First-principles data

Within r2SCAN meta-GGA, MnPt2Co3 in C2/m is found to have a unit-cell volume of 159.2 Å³ and a number of formula units Z of 2.
Within PET-MAD-S 1.6 (machine-learned potential), Cs2Cd2Sb2SeS5 in Cm is found to have a unit-cell volume of 756.4 Å³ and a number of formula units Z of 2.